Calculations on BrCl (bromine chloride) (Cmcm) (biaxial ε_∥ = +0.5%, (100) plane) with PBE0 yield a calculated E_g^dir of 4.029 eV.

With rMGGAC, we obtain for CsNa₂P (R3̄m) (lattice parameters set to CsNa₂As values) a calculated E_g^dir of 1.051 eV.

With WC, we obtain for InAl₂P₃ (Imm2) (biaxial ε_∥ = +1.2%, (001) plane) a calculated E_g^dir of 1.570 eV.

With revTPSS, we obtain for Ge₄SSeTe₂ (R3m) (biaxial ε_∥ = -1%, (0001) plane) a calculated E_g^dir of 0.704 eV.